* In$_{2}$Ni$_{5}$Cu (space group No. 38): PBEsol cell volume (Z = 2) 201.9 Å³, volume per atom 12.62 Å³
* NiCuSeTe (space group No. 160): AM05 cell volume (hexagonal axes, 12 atoms) 204.7 Å³
* AlIn$_{3}$O$_{6}$ (space group No. 146): PBEsol cell volume (hexagonal axes) 347.0 Å³, number of formula units Z 3
* Pt$_{8}$Ge$_{3}$Si$_{5}$ (space group No. 6): PBE cell volume 255.4 Å³, number of formula units Z 1
* Ni$_{2}$CoMo$_{3}$Si$_{3}$ (space group No. 44): PET-OMat-S (machine-learned potential) cell volume (Z = 2) 262.3 Å³
* copper monotelluride (CuTe) (space group No. 136): SevenNet-0 (machine-learned potential) cell volume 203.8 Å³, number of atoms in the cell 8, volume per atom 25.47 Å³
* In$_{4}$N$_{3}$As (space group No. 25): GFN1-xTB (tight binding) cell volume 152.9 Å³, number of formula units Z 1, volume per atom 19.11 Å³
* Cu$_{3}$Y$_{7}$Te$_{12}$ (space group No. 1): r²SCAN+rVV10 cell volume 674.3 Å³, number of atoms in the cell 22, volume per atom 30.65 Å³
* Rb2BaCr2O8 (space group R-3m): r²SCAN+U cell volume (hexagonal axes) 647.8 Å³, number of formula units Z 3, volume per atom 16.61 Å³
* magnesium cyanamide (MgCN$_{2}$) (space group No. 12): PET-OMAD-S (machine-learned potential) cell volume 86.76 Å³, number of atoms in the cell 8, volume per atom 10.85 Å³
* GaPd$_{2}$Zr (space group No. 194): PET-OMAD-S (machine-learned potential) cell volume 133.7 Å³, number of formula units Z 2
* Al$_{2}$PtCo (space group No. 26): r²SCAN+rVV10 cell volume 107.4 Å³, number of atoms in the cell 8, volume per atom 13.42 Å³